First-principles data

| formula | space group | method | result |
|---|---|---|---|
| Lu₂S₃O | Cm | DFT (PBEsol) | conventional cell volume (Z = 2) 230.5 Å³; volume per atom 19.21 Å³ |
| platinum manganese | P4/mmm | HSE06 hybrid DFT | cell volume (2 atoms) 30.20 Å³ |